DFT results

- ordered Mg₀.₅Cd₀.₅Se in #115: HSE06 hybrid DFT volume of the unit cell 110.4 Å³, number of atoms in the cell 4
- HgSc4Sb4S in R3m: r2SCAN meta-GGA volume of the unit cell (hexagonal axes, 30 atoms) 1018 Å³
- KCaCl₃ (potassium calcium chloride) in #63: r2SCAN meta-GGA volume of the unit cell 551.4 Å³, number of formula units Z 4
- Al₂ZrO₅ (aluminum zirconium oxide) in #63: HSE06 hybrid DFT volume of the unit cell (Z = 4) 355.4 Å³
- (NO2)8(PBrF5)(PF6)7 in Amm2: HSE06+D3 volume of the unit cell 2096 Å³, number of atoms in the cell 160
- intermetallic La₃Pb in #221: DFT (PBEsol) volume of the unit cell 123.8 Å³, number of formula units Z 1, volume per atom 30.94 Å³
- FeMoO₃ (iron molybdenum oxide) in #12: HSE06 hybrid DFT volume of the unit cell (20 atoms) 226.4 Å³
- NaSbO₂ in #9: r2SCAN meta-GGA volume of the unit cell (16 atoms) 289.0 Å³
- GeSi₅ in #13: GFN1-xTB (tight binding) volume of the unit cell 268.7 Å³, number of atoms in the cell 12
- Y₂ReO₅ (yttrium rhenium oxide) in #85: r2SCAN+D3(BJ) volume of the unit cell 401.4 Å³, number of atoms in the cell 32
- TaNb₂C₂ (tantalum niobium carbide) in #71: r2SCAN meta-GGA volume of the unit cell 130.5 Å³, number of atoms in the cell 10, volume per atom 13.05 Å³
- FrTl₂NbSe₃S in #8: r2SCAN meta-GGA volume of the unit cell (16 atoms) 554.3 Å³
- intermetallic ErOsGa₃ in #221: r2SCAN meta-GGA volume of the unit cell (15 atoms) 256.2 Å³
- alpha-Zr in #194: EAM (force field) volume of the unit cell (2 atoms) 46.37 Å³
- Mn₃ZnS₂Te₂ in #6: MACE-MPA-0 (machine-learned potential) (remark: doubtful) volume of the unit cell (Z = 1) 211.9 Å³
- Y₇Cu₁₆Sc₈GaTe₃₂ in #8: HSEsol volume of the unit cell (128 atoms) 3405 Å³
- intermetallic ScCd₂ in #227: PET-MAD-S 1.6 (machine-learned potential) volume of the unit cell 525.4 Å³, number of atoms in the cell 24
- YInCO in #186: TPSSh volume of the unit cell (8 atoms) 125.3 Å³, volume per atom 15.67 Å³
- LaCrO₂S in #123: DFT (PBE) (remark: not the ground state) volume of the unit cell (5 atoms) 73.71 Å³
- HfWC₂ (hafnium tungsten carbide) in #194: DFT (PBEsol) volume of the unit cell (Z = 2) 88.00 Å³
- La₂PdAs₂ (lanthanum palladium arsenide) in #194: r2SCAN meta-GGA volume of the unit cell 253.9 Å³, number of atoms in the cell 10
- BiInF6 in R-3: DFT (PBEsol) (remark: doubtful) volume of the unit cell (hexagonal axes, 24 atoms) 442.4 Å³
- WIn₂OF₅ in #107: SevenNet-l3i5 (machine-learned potential) volume of the unit cell (18 atoms) 375.8 Å³
- Sr₂AgAuO₄ (strontium silver gold oxide) in #12: DFT-LDA volume of the unit cell (Z = 2) 236.9 Å³
- ordered Ge₀.₅Si₀.₅Se₂ in #82: r2SCAN meta-GGA volume of the unit cell 328.1 Å³, number of atoms in the cell 12
- NaCoO₂ (sodium cobalt oxide) in #164: DFT (PBE) volume of the unit cell (Z = 1) 39.44 Å³
- C₁₆H₁₄IN₃Se₂ in #1: r2SCAN+rVV10 volume of the unit cell (Z = 1) 416.9 Å³, volume per atom 11.58 Å³
- MgCdHg₂Te₄ (magnesium cadmium mercury telluride) in #156: r2SCAN+SOC volume of the unit cell (8 atoms) 278.9 Å³
- dehydrated hemimorphite (Zn₄Si₂O₇(OH)₂): r2SCAN meta-GGA volume of the unit cell (34 atoms) 462.7 Å³, volume per atom 13.61 Å³
- intermetallic Pt₃In in #194: r2SCAN meta-GGA volume of the unit cell (Z = 2) 130.1 Å³
- Pt₄GeSi₃ in #36: PET-OMat-S (machine-learned potential) volume of the unit cell 502.3 Å³, number of formula units Z 4
- Tc₂GaAlSi₂ (technetium gallium aluminum silicide) in #99: r2SCAN meta-GGA volume of the unit cell (6 atoms) 80.40 Å³